DFT results

We ran DFT-r2SCAN on Cs2RbAsF6 [No. 225] and found that its cell volume V is 836.1 Å³ and its number of formula units Z is 4.
When Ba2TiMnSe6 [No. 164] is calculated with DFT-PBEsol (remark: not the ground state), the conventional cell volume (10 atoms) is 241.6 Å³.
We ran r2SCAN+D3(BJ)+SOC on SrRuZnH6 [R3m] and found that its unit cell volume (hexagonal axes) is 285.4 Å³ and its number of atoms in the cell is 27.
When In2Al3As5 [I-4m2] is calculated with SevenNet-l3i5 (machine-learned potential), the volume of the unit cell (20 atoms) is 519.8 Å³ and the volume per atom is 25.99 Å³.
When Cu2ZnSnS4 [I-42m] is calculated with optB88-vdW, the unit cell volume is 332.2 Å³, the number of atoms in the cell is 16 and the volume per atom is 20.76 Å³.
We ran r2SCAN+rVV10 on TmSb [Fm-3m] and found that its unit cell volume is 225.0 Å³, its number of atoms in the cell is 8 and its volume per atom is 28.13 Å³.
We ran DFT-r2SCAN on Rb2Ni3S4 [No. 194] and found that its unit-cell volume (18 atoms) is 418.7 Å³.
When SrMg4Ge3 [P4/mmm] is calculated with MACE-MPA-0 (machine-learned potential), the cell volume V is 183.4 Å³, the number of atoms in the cell is 8 and the volume per atom is 22.93 Å³.
We ran SevenNet-l3i5 (machine-learned potential) on Au8Sb [No. 139] and found that its volume of the unit cell (18 atoms) is 340.3 Å³.
We ran DFT-PBE on Ni [No. 225] and found that its unit cell volume (4 atoms) is 43.50 Å³ and its volume per atom is 10.87 Å³.
When Rb2ZnCl4 [I4/mmm] is calculated with BEEF-vdW, the cell volume is 424.2 Å³, the number of atoms in the cell is 14 and the volume per atom is 30.30 Å³.
We ran SCAN on CuCdHgAlSe4 [No. 82] and found that its cell volume is 398.1 Å³ and its number of atoms in the cell is 16.
We ran PET-MAD-S 1.6 (machine-learned potential) on beta-Ge3N4 [No. 176] and found that its cell volume is 172.3 Å³, its number of atoms in the cell is 14 and its volume per atom is 12.31 Å³.
We ran DFT-r2SCAN on Li2MnP [No. 129] and found that its cell volume V (Z = 2) is 142.2 Å³ and its volume per atom is 17.78 Å³.
When CoO2 [C2/m] is calculated with r2SCAN+U, the unit cell volume (24 atoms) is 251.0 Å³ and the volume per atom is 10.46 Å³.
When CsAu3S2 [P-3m1] is calculated with r2SCAN+rVV10, the conventional cell volume (Z = 1) is 167.0 Å³.
We ran DFT-PBEsol on MgCdHg2Se4 [P-1] and found that its unit cell volume is 404.0 Å³, its number of atoms in the cell is 16 and its volume per atom is 25.25 Å³.
When BeCd4S2Se3 [No. 160] is calculated with DFT-r2SCAN, the volume of the unit cell (hexagonal axes) is 755.5 Å³ and the number of formula units Z is 3.
When Ba3Cu2O5 [No. 71] is calculated with HISS, the unit cell volume is 321.0 Å³, the number of atoms in the cell is 20 and the volume per atom is 16.05 Å³.
We ran DFT-PBE on Tm2MnGe3 [No. 12] and found that its unit cell volume is 480.5 Å³ and its number of formula units Z is 4.
We ran DFT-r2SCAN on YbRh3C [Pm-3m] and found that its unit cell volume is 70.55 Å³ and its number of formula units Z is 1.
When HfTiMoPt [No. 139] is calculated with mBEEF, the unit cell volume is 262.6 Å³ and the number of atoms in the cell is 16.
When ScCo3P2 [No. 12] is calculated with DFT-r2SCAN, the volume of the conventional unit cell (Z = 6) is 433.4 Å³.
We ran PET-OMat (a learned potential that was trained on PBE), at its own relaxed structure and not DFT's on AlI3 [No. 14] and found that its conventional cell volume (16 atoms) is 877.3 Å³ and its volume per atom is 54.83 Å³.
When Cs4BaSrCd2As4 [No. 121] is calculated with PET-OMAD-S+D3(BJ) (machine-learned potential), the unit cell volume is 792.4 Å³, the number of formula units Z is 2 and the volume per atom is 33.02 Å³.
When AuPd2 [No. 225] is calculated with DFT-r2SCAN, the cell volume is 228.7 Å³ and the number of atoms in the cell is 12.
When MnCo7 [No. 187] is calculated with DFT-PBEsol (remark: doubtful), the cell volume V is 82.22 Å³, the number of formula units Z is 1 and the volume per atom is 10.28 Å³.
We ran DFT (LDA) on sulvanite Cu3NbS4 and found that its volume of the unit cell (Z = 1) is 153.0 Å³.
When Cs2HfF6 [No. 164] is calculated with MACE-MPA-0 (machine-learned potential), the unit cell volume is 190.0 Å³ and the number of atoms in the cell is 9.
We ran r2SCAN+rVV10 on PbSn3O8 [No. 65] and found that its unit cell volume (Z = 2) is 298.9 Å³.
We ran DFT-PBEsol on ZrNbO4 [No. 115] and found that its cell volume V is 64.07 Å³, its number of formula units Z is 1 and its volume per atom is 10.68 Å³.
We ran HSEsol on LuAu2 [I4/mmm] and found that its volume of the conventional unit cell (6 atoms) is 116.2 Å³.